Q: What does r2SCAN give for Au2GaGe in R3m?
A: The field gradient Vzz (Ga) is 0.46 ×10²¹ V/m², the field gradient's asymmetry (Ga) is 0.00, the quadrupole coupling size (Ga) is 1.88 MHz, the highest NQR line (Ga) is 0.941 MHz, the field gradient Vzz (Ge) is -1.77 ×10²¹ V/m² and the field gradient's asymmetry (Ge) is 0.00.

Task: estimate the r2SCAN result for Ti4InAsN2 in P-6m2.
Answer: field gradient Vzz (In) -23.9 ×10²¹ V/m², field gradient's asymmetry (In) 0.00, quadrupole coupling size (In) 446 MHz, highest NQR line (In) 74.4 MHz, field gradient Vzz (As) -8.36 ×10²¹ V/m² and field gradient's asymmetry (As) 0.00

Q: What does r2SCAN give for Ti2Ta3B6 in Cmmm?
A: The field gradient Vzz (Ti) is 1.21 ×10²¹ V/m², the field gradient's asymmetry (Ti) is 0.47, the quadrupole coupling size (Ti) is 7.22 MHz and the highest NQR line (Ti) is 1.51 MHz.

Task: estimate the r2SCAN result for TiMnGa4 in P4/mmm.
Answer: field gradient Vzz (Ti) -6.70 ×10²¹ V/m², field gradient's asymmetry (Ti) 0.00, quadrupole coupling size (Ti) 40.0 MHz, highest NQR line (Ti) 8.57 MHz, field gradient Vzz (Mn) -6.09 ×10²¹ V/m² and field gradient's asymmetry (Mn) 0.00

Task: estimate the r2SCAN result for Sr2LuSbO6 in R-3.
Answer: field gradient Vzz (O) 6.85 ×10²¹ V/m², field gradient's asymmetry (O) 0.21, quadrupole coupling size (O) 4.24 MHz and highest NQR line (O) 1.26 MHz

Q: What does r2SCAN give for Zr2CoAu in Amm2?
A: The field gradient Vzz (Co) is 4.89 ×10²¹ V/m², the field gradient's asymmetry (Co) is 0.85, the quadrupole coupling size (Co) is 49.7 MHz and the highest NQR line (Co) is 9.82 MHz.

Q: What does r2SCAN give for BaV6S8 in R-3?
A: The field gradient Vzz (Ba) is -9.64 ×10²¹ V/m², the field gradient's asymmetry (Ba) is 0.00, the quadrupole coupling size (Ba) is 55.0 MHz, the highest NQR line (Ba) is 27.5 MHz, the field gradient Vzz (V) is -3.73 ×10²¹ V/m² and the field gradient's asymmetry (V) is 0.60.

Task: estimate the r2SCAN result for Sc3Pt2Au3 in P-62m.
Answer: field gradient Vzz (Sc) 3.16 ×10²¹ V/m², field gradient's asymmetry (Sc) 0.23, quadrupole coupling size (Sc) 16.8 MHz and highest NQR line (Sc) 3.58 MHz